ZnGaAlO₄ in Imma, N_{O}, Wyckoff position 8i (0.23, 0.25, 0.02)
functional: r2SCAN with HSE06 band edges
zero-phonon line (ZPL) for electron capture at q = 0: 2.92 eV
lattice relaxation energy for electron capture by the 0 charge state: 1.07 eV
mean phonon energy ħω for electron capture at q = 0: 67 meV
lower bound on the Huang–Rhys factor S for electron capture in charge state 0: 15.9
classical nonradiative multiphonon (NMP) barrier for electron capture in charge state 0: 0.81 eV
peak photon energy emitted if electron capture by the 0 charge state is radiative: 1.85 eV